Computed values

Crystal	Space group	System	Theory	Result
monoclinic LiCoP$_2$O$_7$	P2$_1$	-	r2SCAN+U shifted to the HSE06 gap	refractive index extrapolated to infinite wavelength 1.79; ε$_{inf}$ 3.19; refractive index n (λ = 589 nm) 1.88; long-wavelength Δn 0.124; optical birefringence at 589 nm 0.185; Abbe coefficient 7.3
Al4CO4	Cmc21	+2% uniaxial strain along [010]	r2SCAN	strain energy 2.024 meV/atom; uniaxial stress (tension positive) 2.643 GPa
trigonal Pr$_3$Al$_4$Si$_6$	P$\bar{3}$m1	-	r2SCAN	absorptive part of the interband relative permittivity at 0.5 eV 52; absorptive part of the interband relative permittivity at 0.75 eV 27; absorptive part of the interband relative permittivity at 1 eV 19; absorptive part of the interband relative permittivity at 1.25 eV 17; absorptive part of the interband relative permittivity at 1.5 eV 16; absorptive part of the interband relative permittivity at 2 eV 20
tetragonal LaZrSn	P4/nmm	-	r2SCAN	product of resistivity and electron mean free path along the least favourable axis 79.3 ×10⁻¹⁶ Ω m²; degree of spin polarization of the current -4 %
Sc4BiSb2As	P2/m	-	r2SCAN	elastic modulus c$_{11}$ 127 GPa; elastic modulus c$_{12}$ 40.1 GPa; elastic modulus c$_{13}$ 52.0 GPa; elastic modulus c$_{22}$ 126 GPa; elastic modulus c$_{23}$ 52.1 GPa; elastic modulus c$_{33}$ 115 GPa
monoclinic NaFeAs$_2$O$_7$	C2	-	r2SCAN+U	splitting between the top valence band and the next same-spin band 0.02 eV
cubic LiAg$_3$O$_4$	P$\bar{4}$3n	-	r2SCAN	volume 12 A^3/atom
D023 hafnium trialuminide	I4/mmm	(101) surface, terminated by Al over Al, Al and Hf	r2SCAN	workfunction 4.7 eV